{"formula": "double perovskite Ca2ScOsO6", "case": "(010)-oriented surface, d_slab = 8.4 Å", "xc": "r²SCAN+D3(BJ)-ATM", "remark": "not the ground state", "surface ionization energy [eV]": 4.81}
{"formula": "Ge3Si5", "sg": "Pmma", "case": "(001) surface", "xc": "r²SCAN+rVV10", "surface ionization energy [eV]": 4.82}
{"formula": "Tl5BiTe4", "case": "(110) thin film, ~9 Å thick, indexed on the ordered crystal's axes", "xc": "DFT-PBEsol", "ionization energy [eV]": 4.53}
{"formula": "Mo2SSeTe2", "case": "neutral Se vacancy in a sheet, 36-atom cell", "xc": "N12-SX", "remark": "doubtful", "ionization energy [eV]": 5.32}
{"formula": "NaMoSbO5", "sg": "P2_1/c, no. 14", "case": "(110)-oriented surface, O-terminated, with O, O, Mo and MoSbO beneath, from the bulk band edges", "xc": "DFT (r2SCAN)", "surface ionization energy [eV]": 7.90}
{"formula": "AgInS2", "sg": "R-3m", "case": "(10-14) surface, ending in AgInS2 over AgInS2, from the bulk band edges", "xc": "hybrid DFT (HSE06)", "surface ionization energy [eV]": 5.57}
{"formula": "Na2S2O6·2H2O", "sg": "Pnma", "case": "(001) surface, ending in 2 H over O, from the bulk band edges", "xc": "hybrid DFT (HSE06)", "surface ionization energy [eV]": 8.29}
{"formula": "SrRuF6", "sg": "P-1, no. 2", "case": "(10-1)-oriented surface, F-terminated, with F and F beneath, from the bulk band edges", "xc": "DFT (r2SCAN)", "surface ionization energy [eV]": 6.92}
{"formula": "monoclinic silver antimony sulfide", "sg": "C2/c, no. 15", "case": "(102)-oriented surface, S-terminated, with S and Ag2Sb2 beneath, from the bulk band edges", "xc": "DFT (r2SCAN)", "surface ionization energy [eV]": 5.69}
{"formula": "CsNiBr3 (cesium nickel tribromide)", "sg": "P6_3/mmc, no. 194", "case": "(10-10)-oriented surface, Cs-terminated, with Br beneath, from the bulk band edges", "xc": "r²SCAN+U+rVV10", "surface ionization energy [eV]": 5.77}
{"formula": "KNbF6 (potassium hexafluoroniobate)", "sg": "P4_2/mcm, no. 132", "case": "(110)-oriented surface, F-terminated, with 2 F beneath, from the bulk band edges", "xc": "hybrid DFT (HSE06)", "surface ionization energy [eV]": 10.98}
{"formula": "SnTa2O6", "sg": "C2/c, no. 15", "case": "(001)-oriented surface, O-terminated, with O and O beneath, from the bulk band edges", "xc": "hybrid DFT (HSE06)", "surface ionization energy [eV]": 6.98}